With r2SCAN+rVV10, we obtain for Fr4BeBi2 (R-3m, No. 166) an average QTAIM atomic volume of Fr of 50.1 Å3, an average QTAIM atomic volume of Be of 7.6 Å3 and an average QTAIM atomic volume of Bi of 72.2 Å3.
Calculations on TlAgSO4 (P63, No. 173) with DFT (r2SCAN) yield an average QTAIM atomic volume of Tl of 30.2 Å3, an average QTAIM atomic volume of Ag of 22.0 Å3, an average QTAIM atomic volume of S of 3.6 Å3 and an average QTAIM atomic volume of O of 15.5 Å3.
Calculations on La2Co2Zn (C2/c, No. 15) with DFT (r2SCAN) yield an average QTAIM atomic volume of La of 22.8 Å3, an average QTAIM atomic volume of Co of 18.3 Å3 and an average QTAIM atomic volume of Zn of 19.4 Å3.
With r2SCAN+rVV10, we obtain for La6SbS5 (C2/m, No. 12) an average QTAIM atomic volume of La of 23.0 Å3, an average QTAIM atomic volume of Sb of 39.9 Å3 and an average QTAIM atomic volume of S of 28.7 Å3.
Calculations on Ba2Pd5As3 (Ibam) with DFT (r2SCAN) yield an average QTAIM atomic volume of Ba of 24.3 Å3, an average QTAIM atomic volume of Pd of 20.4 Å3 and an average QTAIM atomic volume of As of 20.5 Å3.
Calculations on TiMo3As4 (Pm) with DFT (r2SCAN) yield an average QTAIM atomic volume of Ti of 10.1 Å3, an average QTAIM atomic volume of Mo of 15.0 Å3 and an average QTAIM atomic volume of As of 19.2 Å3.
With DFT (r2SCAN), we obtain for Ba3NbO6 (P1, No. 1) an average QTAIM atomic volume of Ba of 24.3 Å3, an average QTAIM atomic volume of Nb of 9.1 Å3 and an average QTAIM atomic volume of O of 15.5 Å3.
Calculations on BaPd2Pt (R-3m, No. 166) with DFT (r2SCAN) yield an average QTAIM atomic volume of Ba of 22.9 Å3, an average QTAIM atomic volume of Pd of 18.9 Å3 and an average QTAIM atomic volume of Pt of 20.9 Å3.
Calculations on TiNiRhGa (I-4m2) with DFT (r2SCAN) yield an average QTAIM atomic volume of Ti of 9.3 Å3, an average QTAIM atomic volume of Ni of 13.1 Å3, an average QTAIM atomic volume of Rh of 17.9 Å3 and an average QTAIM atomic volume of Ga of 12.9 Å3.
With r2SCAN+rVV10, we obtain for Th3P4-type La3Se4 an average QTAIM atomic volume of La of 21.8 Å3 and an average QTAIM atomic volume of Se of 30.1 Å3.
With r2SCAN+rVV10, we obtain for Ba2NpS4 (Pbam, No. 55) an average QTAIM atomic volume of Ba of 27.1 Å3, an average QTAIM atomic volume of Np of 19.8 Å3 and an average QTAIM atomic volume of S of 32.3 Å3.
Calculations on Pr6Mg23C (Fm-3m, No. 225) with DFT (r2SCAN) yield an average QTAIM atomic volume of Pr of 27.3 Å3, an average QTAIM atomic volume of Mg of 24.7 Å3 and an average QTAIM atomic volume of C of 20.4 Å3.
Calculations on Tl3Cd2VF9 (P-3m1, No. 164) with r2SCAN+U yield an average QTAIM atomic volume of Tl of 27.3 Å3, an average QTAIM atomic volume of Cd of 13.4 Å3, an average QTAIM atomic volume of V of 10.0 Å3 and an average QTAIM atomic volume of F of 13.9 Å3.
Calculations on AcMn2PaO8 (I-4, No. 82) with r2SCAN+U yield an average QTAIM atomic volume of Mn of 8.6 Å3, an average QTAIM atomic volume of Ac of 20.5 Å3, an average QTAIM atomic volume of Pa of 15.1 Å3 and an average QTAIM atomic volume of O of 13.5 Å3.
With r2SCAN+U, we obtain for AgNi(SO4)2 (P-1, No. 2) an average QTAIM atomic volume of Ag of 19.5 Å3, an average QTAIM atomic volume of Ni of 8.8 Å3, an average QTAIM atomic volume of S of 3.5 Å3 and an average QTAIM atomic volume of O of 14.3 Å3.
With r2SCAN+U, we obtain for ZnMnAs2O7 (P21/c, No. 14) an average QTAIM atomic volume of Zn of 9.3 Å3, an average QTAIM atomic volume of Mn of 10.7 Å3, an average QTAIM atomic volume of As of 7.3 Å3 and an average QTAIM atomic volume of O of 14.3 Å3.